Computed values

When PtSi (Cmcm, No. 63) is calculated with r2SCAN, the λ_dip (reflectance) is 620 nm and the reflectivity at the bottom of the spectral dip is 44 %.